Calculated properties

At the PET-OMAD-S (machine-learned potential) level, In2Al2NP3 (#25) shows a unit cell volume (8 atoms) of 158.5 Å³.

At the PBEsol level, Zr6MoCu (#47) shows a unit cell volume (8 atoms) of 158.2 Å³.

At the r²SCAN level, ZnAl2GeSb4 (#121) shows a unit cell volume of 464.0 Å³ and a number of atoms in the cell of 16.

At the r²SCAN level, Na2ZnSnTe4 (I-4) shows a unit cell volume of 574.3 Å³, a number of formula units Z of 2 and a volume per atom of 35.89 Å³.

At the HSE06 level, scheelite strontium tungsten oxide shows a unit cell volume (24 atoms) of 355.9 Å³ and a volume per atom of 14.83 Å³.

According to PBEsol, Ni2CoSn (#216) has a unit cell volume (16 atoms) of 199.1 Å³ and a volume per atom of 12.45 Å³.

At the PBE level, KInSnS4 (#10) shows a unit cell volume (Z = 1) of 193.8 Å³ and a volume per atom of 27.69 Å³.

According to PBE, magnesite (magnesium carbonate) has a unit cell volume (hexagonal axes, Z = 6) of 296.6 Å³.